[r²SCAN+rVV10] Mg(BF4)2 in C2/c, monoclinic: E_hull = 65 meV/atom, E_coh per atom = 5.21 eV/atom, volumetric mass density = 2.56 g/cm^3
[r²SCAN+U] LiPuSnCl6 in P-31c: E_hull = 43 meV/atom, volumetric mass density = 3.93 g/cm^3